rock-salt CdS, under uniaxial strain of +1% in the [110] direction | DFT (r2SCAN) | E(ε) − E(0): 0.488 meV atom⁻¹ | tension-positive uniaxial stress: 0.963 GPa
HfFe3B2 (P6/mmm) | DFT (r2SCAN) | electronic density of states N(E_F) with SO coupling: 0.46 per eV per atom | cohesive energy E_c including the spin-orbit interaction: 5.69 eV per atom